DFT results

With r2SCAN, we obtain for Cd2KAtO6 (space group R3, No. 146) a calculated band gap of 0.77 eV.

With HSE06, we obtain for Sc4MgSe5 (space group I4/m, No. 87) a calculated band gap of 0.00 eV.

Calculations on FeHf14ZrO32 (space group P1) with r2SCAN0 yield a calculated band gap of 2.37 eV.

With r2SCAN, we obtain for Sn3Au2RhNa3 (space group P-62m, No. 189) a calculated band gap of 0.00 eV.